Simulation summary

According to the Boltzmann equation for a metal (on r²SCAN's electron-phonon coupling, with PBEsol's spin-orbit correction), Sc$_2$PbC (R$\bar{3}$m) (spin-orbit: if heavy) has a phonon-limited electrical resistivity at 300 K (r2SCAN, including any spin-orbit correction) of 26.17 μΩ cm, an electrical resistivity due to phonon scattering at 300 K in the direction of highest conductivity (r²SCAN plus any spin-orbit coupling correction) of 18.79 μΩ cm, a resistivity anisotropy ρ$_{max}$/ρ$_{min}$ (r2SCAN, with any spin-orbit correction) of 6.50, a conduction-electron mean free path at 300 K calculated with r2SCAN plus any correction for spin-orbit interaction of 7.2 nm, an electron transport relaxation time τ$_{tr}$ at 300 K (Drude model, r2SCAN, incl. any SOC correction) of 9.4 fs and a line resistivity at 8 nm linewidth and 300 K (square cross-section, r2SCAN with any spin-orbit coupling correction) of 29.5 μΩ cm.
At the the Boltzmann equation for a metal (on r²SCAN's electron-phonon coupling, with PBEsol's spin-orbit correction) level, Pt$_2$TeSe$_2$ (R$\bar{3}$m) (spin-orbit: if heavy) (remark: relaxed again to a c axis 10% longer than its try's) shows a phonon-limited electrical resistivity at 300 K (r2SCAN, including any spin-orbit correction) of 56.11 μΩ cm and a conduction-electron mean free path at 300 K calculated with r2SCAN plus any correction for spin-orbit interaction of 7.1 nm.